crystal, symmetry, system, method, result
Si-I, -, substitutional N atom paired with a substitutional Zn atom, r2SCAN, pairing energy for (N_Si–Zn_Si)[0] formed from N_Si[+1] + Zn_Si[-1] (> 0 is attractive) 1.78 eV; pairing energy for (N_Si–Zn_Si)[-1] formed from N_Si[0] + Zn_Si[-1] (> 0 is attractive) 1.85 eV
monoclinic ZrO2, P21/c, Ta on Zr's site next to interstitial O, r2SCAN, pairing energy for (Ta_Zr–Oᵢ)[+2] formed from Ta_Zr[+1] + Oᵢ[+1] (> 0 is attractive) -0.17 eV; pairing energy for (Ta_Zr–Oᵢ)[-1] formed from Ta_Zr[+1] + Oᵢ[-2] (> 0 is attractive) 0.41 eV
baddeleyite-type HfO₂, -, Sn at the Hf position paired with W at the Hf position, HSE06, pairing energy for Fermi level at the host's own trapped hole's level (> 0 is attractive) 0.19 eV; pairing energy for EF = Ev + Eg/2 (> 0 is attractive) 0.19 eV; pairing energy for neutral pair from neutral constituents (> 0 is attractive) 0.05 eV